When CaLaSn4 (space group #63) is calculated with DFT-r2SCAN, the permittivity at 633 nm (ε1) is -7.2 and the permittivity at 633 nm (ε2) is 25.